Na2Mn2O3 (P43212) was studied in r2SCAN+U, where its nearest-neighbour bond length d(Mn–O) equals 1.98 angstrom and its nearest-neighbour bond length d(Na–O) equals 2.30 angstrom. Sr3(BO3)2 (Pnnm) was studied in r2SCAN, where its formation energy from the elements equals -3.0 eV atom⁻¹. Within r2SCAN, Ca2MgO3 (P-3m1) is found to have a modulus of elasticity in shear of 83 GPa and an E of 205 GPa. KGdMnTe3 (Cmcm) was studied in r2SCAN+rVV10 shifted to the HSE06 gap, where its refractive index along the a axis at 589 nm equals 3.04, its refractive index along the b axis at 589 nm equals 2.68 and its refractive index for 589 nm light polarised parallel to the c-axis equals 3.09.